{"compound": "hexagonal B2Os3Pu", "space_group": "P6/mmm", "method": "DFT-r2SCAN", "formation energy [eV per atom]": -0.33}
{"compound": "trigonal As2SeSn4", "space_group": "P-3m1", "method": "r2SCAN+rVV10", "formation energy [eV per atom]": -0.15}
{"compound": "tetragonal Al2CaZn2", "space_group": "I4/mmm", "method": "DFT (LDA)", "remark": "doubtful: it includes the strain energy of another functional's geometry", "formation energy [eV per atom]": -0.32}
{"compound": "tetragonal Cs2SiTe4Zn", "space_group": "I-42m", "method": "PET-OMat-S+D3(BJ) (machine-learned potential)", "formation energy [eV per atom]": -0.60}
{"compound": "hexagonal CuYZn4", "space_group": "P-6m2", "method": "DFT-r2SCAN", "formation energy [eV per atom]": -0.35}
{"compound": "monoclinic ScSe3Y", "space_group": "P21/m", "method": "optB88-vdW", "remark": "doubtful: it includes the strain energy of another functional's geometry", "formation energy [eV per atom]": -1.84}
{"compound": "triclinic Ga7H4K8MnO20", "space_group": "P1", "method": "DFT-r2SCAN", "formation energy [eV per atom]": -1.81}
{"compound": "La3ScMg", "space_group": "C2/m", "method": "DFT-r2SCAN", "formation energy [eV per atom]": 0.04}
{"compound": "rhombohedral AtO6RbSr2", "space_group": "R-3", "method": "DFT-r2SCAN", "formation energy [eV per atom]": -1.73}
{"compound": "monoclinic AgHg2InS4", "space_group": "Cm", "method": "r2SCAN+rVV10", "formation energy [eV per atom]": -0.36}
{"compound": "monoclinic MnMoO6Sr2", "space_group": "C2/c", "method": "r2SCAN+U", "formation energy [eV per atom]": -2.65}
{"compound": "Ta3NbTe8", "space_group": "R-3m", "method": "r2SCAN+D3(BJ)", "formation energy [eV per atom]": -0.41}